DFT results

When Ag<sub>2</sub>As<sub>2</sub>S<sub>7</sub> (C2/m, no. 12) is calculated with DFT-PBEsol, the volume of the unit cell (Z = 2) is 509.3 Å³ and the volume per atom is 23.15 Å³.

When Mg<sub>3</sub>SnS<sub>2</sub>Te<sub>2</sub> (P4/mmm, no. 123) is calculated with DFT-r2SCAN, the unit cell volume is 194.1 Å³ and the number of atoms in the cell is 8.